Crystal; Space group; System; Functional; Remark; Result; experimental value
Li3Mn3Ge2 (lithium manganese germanide); P-4m2; -; r2SCAN; -; volume 14.3 Å³ per atom; -
beta-Si3N4; -; nearest-neighbor C_Si–Mg_Si pair; PBE0; "some electrons of C_Si–Mg_Si(-4) may be the host's own; C_Si–Mg_Si(-4) may not be converged"; binding energy (positive if they attract) (C_Si(-2) + Mg_Si(-2) → C_Si–Mg_Si(-4)) -1.02 eV; -
AgCu2SbS4; I-42m; V_Sb, in the growth environment that most promotes this defect; r²SCAN with HSE06 band edges; further charges may be stable; formation energy with Fermi level in mid gap 1.35 eV; -
Zr2Pt2GaBi; I-42d; (110) surface, 8.9 Å film; MS0; doubtful: it includes the strain energy of another functional's geometry; surface energy 1.71 J/m²; -
NaSrScCl6; P-31c; -; HSE06; -; calculated band gap 5.43 eV; -
C2/m Ga2O3(100) on F-43m GaN(110); -; -; r²SCAN+rVV10 with HSE06 band edges; -; "valence offset (film less substrate) -1.48 eV; conduction offset (film less substrate) -0.32 eV"; "the interface of Ga2O3 with GaN: conduction band offset 0.1 eV (in size, 298 K, beta-Ga2O3 formed by thermal oxidation of GaN); the interface of GaN with Ga2O3: valence band offset 1 eV (GaN's edge is the higher, electron-beam evaporated Ga2O3, XPS)"
NbW2Se4Te2; P3m1; -; LDA; -; density of states within about 0.2 eV of the Fermi level 0.499 states/eV per atom; -
Pd2TiIn; Fm-3m; -; r2SCAN; -; "mean Bader charge (Pd) -0.95 e; mean Bader charge (Ti) 1.50 e; mean Bader charge (In) 0.41 e"; -
La2GeCl2; P-3m1; temperature: 900, bands: hse06, carriers: electrons, doping: 19; r²SCAN's bands fitted to HSE06's (with spin-orbit coupling); -; band gap of the bands used, in HSE06 with spin-orbit coupling 0.74 eV; -
Pd(IO3)2; Pbca; C_O, equilibrated with the material's decomposition phases, lattice site 8c (0.12, 0.68, 0.61); r²SCAN+rVV10 with HSE06 band edges; further charges may be stable; "formation energy with Fermi level at valence band top (charge +2) 7.10 eV; formation energy with Fermi level at valence band top (charge 0) 6.10 eV"; -
AuGeSb; F-43m; uniaxially strained by +3% along [110], zero transverse strain; r2SCAN; -; "mean distance to the nearest neighbour 2.835 Å; shortest distance from Au to its first shell of neighbours 2.827 Å; longest distance from Au to its first shell of neighbours 2.901 Å"; -
TiFeRhAl intermetallic; F-43m; -; r2SCAN; -; "highest phonon frequency 424 cm-1; highest longitudinal phonon frequency at gamma 359 cm-1; mean phonon frequency 255 cm-1; Debye temperature of the mean phonon frequency 489 K; widest phonon gap 17 cm-1; zero point energy 47.4 meV/atom"; -
CoSc7I12 (cobalt scandium iodide); R-3; -; r²SCAN+rVV10; -; calculated band gap 0.32 eV; -
Ag2Al3 intermetallic; R-3m; -; r2SCAN; -; "colour CIELAB (L*) 90; colour CIELAB (a*) 2; colour CIELAB (b*) 3; colour CIELAB (C*) 4"; -
SrMgIn2Al; I-4m2; -; r2SCAN; -; "electrons per atom (filled shells, In 5s) 1.2; band centre from the Fermi level (filled shells, In 5s) -6.13 eV; electrons per atom (filled shells, In 5p) 2.9; band centre from the Fermi level (filled shells, In 5p) -2.35 eV; electrons per atom (filled shells, Al 3p) 2.4; band centre from the Fermi level (filled shells, Al 3p) -3.01 eV"; -
Rb3GeS3; C2/m; -; r²SCAN+rVV10; -; "energy above hull 0.0 meV/atom; cohesive energy 3.48 eV/atom; density 3.30 g/cm³"; -